Calculated properties

At the the study of doping limits (r2SCAN+rVV10, against HSE06's band edges) level, ScSeBr (space group Pmmn) shows a p-type doping limit above the valence-band top of 0.29 eV and a n-type doping limit below the conduction-band bottom of -0.34 eV.